{"formula": "LiCa4B3N6", "sg": "#229", "xc": "DFT-r2SCAN", "total moment μ_tot [μB per formula unit]": 0.00}
{"formula": "Sc4C3", "sg": "R-3m", "xc": "r2SCAN+rVV10", "total moment μ_tot [μB per formula unit]": 0.00}